DFT results

Task: estimate the r2SCAN+rVV10 result for PtAsS<sub>4</sub> [C2/m, No. 12] (at 300 K).
Answer: frequency below which heat is carried in 100 nm grains (50%) 71 cm-1 and frequency below which heat is carried in 100 nm grains (90%) 168 cm-1

Task: estimate the r2SCAN+rVV10 result for Ba<sub>2</sub>TeS [R-3m, No. 166] (at 600 K).
Answer: frequency below which heat is carried in 100 nm grains (50%) 50 cm-1 and frequency below which heat is carried in 100 nm grains (90%) 88 cm-1

Q: What does r²SCAN give for Ba<sub>3</sub>SrMg<sub>4</sub>F<sub>16</sub> (barium strontium magnesium fluoride) [Cm, No. 8] (at 300 K)?
A: The frequency below which heat is carried in 100 nm grains (50%) is 51 cm-1 and the frequency below which heat is carried in 100 nm grains (90%) is 323 cm-1.

Q: What does r2SCAN+rVV10 give for BaTm2Se4 [Pnma] (at 300 K)?
A: The frequency below which heat is carried in 100 nm grains (50%) is 51 cm-1 and the frequency below which heat is carried in 100 nm grains (90%) is 106 cm-1.